First-principles data

| Formula | Symmetry | System | Method | Remark | Result |
|---|---|---|---|---|---|
| C12H8ClNO5S | P-1, #2 | - | HSE06 | - | calculated E_g (direct) 3.22 eV; calculated band gap including spin-orbit coupling 3.22 eV |
| Ti3Bi4O12 | I4/mmm, #139 | - | r2SCAN | - | ΔE(VB1–VB2) 0.44 eV |
| GaBiTe | Pm, #6 | - | r²SCAN+rVV10 | - | average Bader charge of Bi 0.04 e; average Bader charge of Ga 0.50 e; average Bader charge of Te -0.53 e |
| 4H-SiC | - | N–F complex (N_{i}–F_{C}) | HSE06 | F_C–N_i(+2) can rearrange into a lower defect; F_C–N_i can rearrange into a lower defect; N_i can rearrange into a lower defect | association energy (> 0 is attractive) for p-type limit, E_F = E_v 0.86 eV |
| Fe5CoNi2 | I4/mmm | +2% biaxial strain in the (001) plane, other dimensions held | r2SCAN | - | calculated VBM–CBM gap 0.00 eV |
| PbK2O3 | P63/mcm, #193 | - | r2SCAN | - | Bader volume averaged over K sites 18.1 Å3; Bader volume averaged over Pb sites 15.0 Å3; Bader volume averaged over O sites 15.3 Å3 |
| ZnSr2S3 | Pnma, #62 | antisite Zn on the S sublattice, 4c lattice site at (0.01, 0.25, 0.4) in reduced coordinates | DD-RSH-CAM | - | (-1/-2) charge transition level above the VBM 3.50 eV; (-1/-2) charge transition level below the CBM 0.57 eV; (-2/-3) charge transition level above the VBM 3.99 eV; (-2/-3) charge transition level below the CBM 0.07 eV |
| SnCdCu2Te3S | Cm, #8 | - | r2SCAN | - | net magnetization 0.00 μ_B/atom |